Computed values

amorphous Ge32As23Se45
functional: HSE06 hybrid DFT
remark: a learned potential made the glass
calculated gap without tail states: 1.804 eV